Computed values

Q: What does PBEsol give for TlAgMnSnBr6 (R3, rhombohedral)?
A: The volume of the unit cell (hexagonal axes, 30 atoms) is 894.4 Å³.

Q: What does r2SCAN give for Mg4CuGa (I422, tetragonal)?
A: The cell volume is 225.6 Å³, the number of atoms in the cell is 12 and the volume per atom is 18.80 Å³.

Task: estimate the SevenNet-l3i5 (machine-learned potential) result for ordered Sn0.5Si0.5O2 (Cmmm, orthorhombic).
Answer: conventional cell volume 121.8 Å³ and number of atoms in the cell 12

Task: estimate the r2SCAN result for In2GaYN4 (Pm, monoclinic).
Answer: unit cell volume (Z = 1) 120.4 Å³

Task: estimate the r2SCAN result for MgTiN2 (R32, rhombohedral).
Answer: conventional cell volume (hexagonal axes, Z = 12) 469.9 Å³

Q: What does r2SCAN give for Sc4Ge3 (I-43d, cubic)?
A: The unit cell volume is 562.8 Å³ and the number of atoms in the cell is 28.

Task: estimate the r2SCAN+rVV10 result for ZnCrTiSe3S (Cm, monoclinic).
Answer: unit cell volume 1132 Å³ and number of atoms in the cell 56

Task: estimate the r2SCAN result for ordered In1.5Al0.5Se2.5S0.5 (Pm, monoclinic).
Answer: unit cell volume (10 atoms) 267.2 Å³ and volume per atom 26.72 Å³

Task: estimate the r2SCAN result for CeRhSn (P-62m, hexagonal).
Answer: unit cell volume (9 atoms) 197.4 Å³

Task: estimate the BLYP result for BaSrMoWO8 (I-4, tetragonal).
Answer: unit-cell volume 405.4 Å³, number of formula units Z 2 and volume per atom 16.89 Å³

Q: What does PET-OMat-S (machine-learned potential) give for WNiAl10 (P312, trigonal)?
A: The volume of the conventional unit cell (12 atoms) is 183.6 Å³.

Q: What does r2SCAN+U give for NaCuCoF5 (P-1, triclinic)?
A: The cell volume V (16 atoms) is 196.0 Å³.

Q: What does HSE06 give for aluminum antimonide (F-43m, cubic)?
A: The volume of the unit cell is 235.3 Å³, the number of formula units Z is 4 and the volume per atom is 29.41 Å³.

Q: What does r2SCAN give for beta-BBO (BBO)?
A: The conventional cell volume (hexagonal axes, 126 atoms) is 1738 Å³.

Task: estimate the r2SCAN+U result for LiFe5O8 (P63mc).
Answer: volume of the unit cell (28 atoms) 288.4 Å³ and volume per atom 10.30 Å³

Q: What does PET-MAD-S 1.6 (machine-learned potential) give for HfIr2Cu (P4/mmm, tetragonal)?
A: The conventional cell volume (Z = 1) is 60.02 Å³.

Task: estimate the r2SCAN result for EuTa3N5 (Cmcm, orthorhombic).
Answer: unit-cell volume 428.4 Å³ and number of formula units Z 4

Q: What does r2SCAN give for LuMgIn2 (I4/mmm, tetragonal)?
A: The volume of the unit cell is 187.2 Å³ and the number of formula units Z is 2.

Q: What does r2SCAN+U give for Pb2FeTaO6 (Amm2)?
A: The unit-cell volume is 524.4 Å³ and the number of formula units Z is 4.

Q: What does r2SCAN give for LaHg2 (P6/mmm, hexagonal)?
A: The volume of the unit cell is 79.80 Å³ and the number of atoms in the cell is 3.

Task: estimate the PBE+D3(BJ) result for SnReS2Se2 (P3m1, trigonal).
Answer: unit cell volume (Z = 1) 125.0 Å³

Q: What does PBEsol give for ordered Ni3Ge0.5Si0.5 (P4/mmm, tetragonal)?
A: The unit-cell volume is 85.31 Å³ and the number of atoms in the cell is 8.

Q: What does r2SCAN+rVV10 give for HgTlSi5As3 (R3m, rhombohedral)?
A: The unit cell volume (hexagonal axes, 120 atoms) is 2999 Å³.

Q: What does EAM (force field) give for Ni5Al7 (Amm2, orthorhombic) (remark: doubtful: it relaxed to a cell whose proportions differ from the given one's by over 8%)?
A: The volume of the unit cell (24 atoms) is 346.7 Å³ and the volume per atom is 14.45 Å³.

Task: estimate the optB86b-vdW result for indium(III) chloride (C2/m, monoclinic).
Answer: cell volume V (16 atoms) 425.0 Å³

Task: estimate the r2SCAN0 result for Sr26ScO27 (Fm-3m).
Answer: volume of the conventional unit cell (Z = 4) 3592 Å³

Q: What does LDA give for tetradymite-type Sb2SeTe2?
A: The unit cell volume (hexagonal axes, 15 atoms) is 430.6 Å³.

Task: estimate the r2SCAN result for double perovskite Y2CoMnO6.
Answer: unit cell volume (Z = 2) 217.7 Å³

Task: estimate the PBE result for Zn2TeS (P-4m2).
Answer: unit-cell volume 98.47 Å³, number of formula units Z 1 and volume per atom 24.62 Å³

Q: What does r2SCAN give for ErNiZnSi2 (P4/nmm)?
A: The volume of the conventional unit cell (Z = 2) is 154.5 Å³ and the volume per atom is 15.45 Å³.

Task: estimate the r2SCAN+rVV10 result for Gd2AsI2 (P-3m1).
Answer: cell volume V 161.4 Å³, number of formula units Z 1 and volume per atom 32.29 Å³

Q: What does r2SCAN give for Ni2Os (Immm, orthorhombic)?
A: The volume of the unit cell (Z = 2) is 70.38 Å³.